At the SG4 level, TlNO2 (No. 152) ((0001)-plane biaxial strain: +1.2%) shows a strain energy per atom of 0.199 meV/atom and a mean biaxial stress (tension positive) of 0.444 GPa.
At the AM05 level, CoVGe (No. 194) ((0001)-plane biaxial strain: -2.4%) shows a strain energy per atom of 20.51 meV/atom and a mean biaxial stress (tension positive) of -11.23 GPa.
According to EAM (force field), Al4Pt2WTi (No. 25) (biaxially strained by -3% in the (001) plane, cell otherwise fixed) has a strain energy per atom of 30.00 meV/atom and a mean biaxial stress (tension positive) of -10.69 GPa.
According to CHGNet 0.3.0 (machine-learned potential), 1:2 ordered perovskite Ta2CaBa3O9 (applied [1-100]–[11-20] shear of +4.5%) has a strain energy per atom of 5.079 meV/atom and a τ_shear of 2.377 GPa.
At the r2SCAN+D3(BJ) level, GaHgCl4 (No. 2) (ε = +2.4% along [100], all other strain components zero) shows a strain energy per atom of 0.561 meV/atom and a uniaxial stress σ (positive in tension) of 0.475 GPa.
At the PET-OMat-S (machine-learned potential) level, ZrMg2N2 (No. 164) (ε = -3% along [0001], all other strain components zero) shows a strain energy per atom of 6.648 meV/atom and a uniaxial stress σ (positive in tension) of -5.242 GPa.
At the r2SCAN meta-GGA level, ScGaAl2N4 (Pm) (-1.5% biaxial strain in the (100) plane) shows a strain energy per atom of 6.139 meV/atom and a mean biaxial stress (tension positive) of -5.578 GPa.
According to PET-OMAD-S+D3(BJ) (machine-learned potential), TaNbN2 (Imm2) (-2% biaxial strain in the (001) plane) has a strain energy per atom of 21.36 meV/atom and a mean biaxial stress (tension positive) of -17.32 GPa.